{"compound": "InGaF6", "space_group": "R-3", "system": "electrons as charge carriers", "method": "HSE06 with spin–orbit coupling", "maximum PF/τ at 300 K [×10¹⁰ W/(m K² s)]": 3.0, "maximum PF/τ at 600 K [×10¹⁰ W/(m K² s)]": 8.3, "maximum PF/τ at 900 K [×10¹⁰ W/(m K² s)]": 15}
{"compound": "layered perovskite Li2La2Ti3O10", "system": "electrons as charge carriers", "method": "HSE06 with spin–orbit coupling", "maximum power factor per unit relaxation time (PF/τ) for Seebeck magnitudes ≥ 100 μV/K at 600 K [×10¹⁰ W/(m K² s)]": 8.6, "maximum power factor per unit relaxation time (PF/τ) for Seebeck magnitudes ≥ 100 μV/K at 900 K [×10¹⁰ W/(m K² s)]": 13}
{"compound": "La2Ta2O7F2", "space_group": "C2/m", "system": "electrons as charge carriers", "method": "HSE06 with spin–orbit coupling", "maximum PF/τ at 300 K [×10¹⁰ W/(m K² s)]": 14, "maximum PF/τ at 600 K [×10¹⁰ W/(m K² s)]": 25, "maximum PF/τ at 900 K [×10¹⁰ W/(m K² s)]": 32}
{"compound": "anti-K2NiF4-type Sr4P2O", "system": "electrons as charge carriers", "method": "r2SCAN with spin–orbit coupling", "maximum PF/τ at 300 K [×10¹⁰ W/(m K² s)]": 2.7, "maximum PF/τ at 600 K [×10¹⁰ W/(m K² s)]": 7.3, "maximum PF/τ at 900 K [×10¹⁰ W/(m K² s)]": 13}
{"compound": "thallium pyrovanadate (Tl4V2O7)", "space_group": "P-3m1", "system": "electrons as charge carriers", "method": "HSE06 with spin–orbit coupling", "maximum PF/τ at 300 K [×10¹⁰ W/(m K² s)]": 6.3, "maximum PF/τ at 600 K [×10¹⁰ W/(m K² s)]": 12, "maximum PF/τ at 900 K [×10¹⁰ W/(m K² s)]": 19}
{"compound": "ZnGaAlSe4", "space_group": "I-4", "system": "electrons as charge carriers", "method": "r2SCAN with spin–orbit coupling", "maximum power factor per unit relaxation time (PF/τ) for Seebeck magnitudes ≥ 100 μV/K at 300 K [×10¹⁰ W/(m K² s)]": 1.8, "maximum power factor per unit relaxation time (PF/τ) for Seebeck magnitudes ≥ 100 μV/K at 600 K [×10¹⁰ W/(m K² s)]": 5.7}
{"compound": "Sr3Al2N4", "space_group": "Pnna", "system": "holes", "method": "HSE06 with spin–orbit coupling", "maximum PF/τ at 300 K [×10¹⁰ W/(m K² s)]": 12, "maximum PF/τ at 600 K [×10¹⁰ W/(m K² s)]": 15, "maximum PF/τ at 900 K [×10¹⁰ W/(m K² s)]": 15}
{"compound": "Ca2WO5", "space_group": "P2_1/c", "system": "holes", "method": "r2SCAN with spin–orbit coupling", "remark": "The holes are so heavy that they may hop rather than move in bands, which the calculation assumes", "maximum PF/τ at 300 K [×10¹⁰ W/(m K² s)]": 8.2, "maximum PF/τ at 600 K [×10¹⁰ W/(m K² s)]": 9.5, "maximum PF/τ at 900 K [×10¹⁰ W/(m K² s)]": 11}
{"compound": "Cu3TaTe3Se", "space_group": "R3m", "system": "holes", "method": "r2SCAN with spin–orbit coupling", "remark": "The undoped crystal's own electrons and holes change the coefficient by 10 μV/K or more up to 10¹⁸ per cm³ at 900 K, and the second set's often at heavier doping and lower temperature too. Those values hang on the gap, and on giving electrons and holes the same relaxation time. r2SCAN usually makes a gap too narrow. HSE06 gives these bands a gap of 1.60 eV", "maximum PF/τ at 300 K [×10¹⁰ W/(m K² s)]": 7.6, "maximum PF/τ at 600 K [×10¹⁰ W/(m K² s)]": 24, "maximum PF/τ at 900 K [×10¹⁰ W/(m K² s)]": 39}
{"compound": "apatite-type Sr10(PO4)6S", "system": "holes", "method": "r2SCAN with spin–orbit coupling", "remark": "The holes are so heavy that they may hop rather than move in bands, which the calculation assumes", "maximum PF/τ at 300 K [×10¹⁰ W/(m K² s)]": 2.3, "maximum PF/τ at 600 K [×10¹⁰ W/(m K² s)]": 1.5, "maximum PF/τ at 900 K [×10¹⁰ W/(m K² s)]": 1.1}
{"compound": "NbRhGe", "space_group": "Pnma", "system": "electrons as charge carriers", "method": "HSE06 with spin–orbit coupling", "maximum PF/τ at 300 K [×10¹⁰ W/(m K² s)]": 1.2, "maximum PF/τ at 600 K [×10¹⁰ W/(m K² s)]": 1.4, "maximum PF/τ at 900 K [×10¹⁰ W/(m K² s)]": 0.94}
{"compound": "chalcopyrite BeSiN2", "space_group": "I-42d", "system": "holes", "method": "r2SCAN with spin–orbit coupling", "maximum PF/τ at 300 K [×10¹⁰ W/(m K² s)]": 44, "maximum PF/τ at 600 K [×10¹⁰ W/(m K² s)]": 97, "maximum PF/τ at 900 K [×10¹⁰ W/(m K² s)]": 130}